Computed values

We ran r2SCAN meta-GGA on V₂WOs in Fm-3m and found that its N(EF) is 0.46 per eV per atom. When Hf6Co7Al16 in Fm-3m is calculated with r2SCAN meta-GGA, the N(EF) is 0.56 per eV per atom. When CaNi4Si2 in P42/mnm is calculated with r2SCAN meta-GGA, the N(EF) is 0.51 per eV per atom. When MoCrNiRh in Pmmm is calculated with r2SCAN meta-GGA, the N(EF) is 0.68 per eV per atom.